Within r2SCAN, monoclinic CrRuIr$_{4}$ (C2/m, No. 12) is found to have a states at the Fermi level of 0.90 per eV per atom.

Within r2SCAN, rhombohedral In$_{7}$P$_{5}$As$_{2}$ (R3m, No. 160) is found to have a calculated smallest direct gap of 0.562 eV.

Free carriers (electrons) in tetragonal Ba$_{2}$YNbO$_{6}$ (I4/m, No. 87) was studied in r²SCAN + spin-orbit coupling, where its Seebeck coefficient at 600 K (doping 1e+18 per cm³) equals -737 μV/K, its Seebeck coefficient at 600 K (doping 1e+19 per cm³) equals -538 μV/K, its Seebeck coefficient at 600 K (doping 1e+20 per cm³) equals -341 μV/K and its Seebeck coefficient at 600 K (doping 1e+21 per cm³) equals -149 μV/K.

rhombohedral Ba$_{2}$AgP (R$\bar{3}$m, No. 166) was studied in HSE06, where its calculated least direct gap equals 1.26 eV and its calculated band gap with spin-orbit coupling equals 1.12 eV.

The (110) surface plane of cubic Ag$_{4}$(SO$_{4}$)Te (P2$_{1}$3, No. 198) was studied in r2SCAN, where its surface energy equals 0.47 J/m².

Within vdW-DF2, Ca2AsCl (P4/mmm) is found to have a lowest optical phonon at the zone centre (negative if imaginary) of 83.35 cm⁻¹.

tetragonal MgFeRhO$_{4}$ (P4$_{1}$22, No. 91) was studied in r²SCAN+U, where its Neel temperature equals 50 K, its mean field temperature equals 71 K, its Curie Weiss temperature equals -71 K, its magnon bandwidth equals 9.7 meV and its fastest magnon speed equals 2.7 km/s.

Ca2Mn2Ge2N (C2/m) was studied in r2SCAN, where its electrons per atom (filled shells, Mn 3d) equals 5.6, its band centre from the Fermi level (filled shells, Mn 3d) equals -2.77 eV, its electrons per atom (filled shells, Ge 4s) equals 1.5, its band centre from the Fermi level (filled shells, Ge 4s) equals -8.67 eV, its electrons per atom (filled shells, Ge 4p) equals 3.6 and its band centre from the Fermi level (filled shells, Ge 4p) equals -2.45 eV.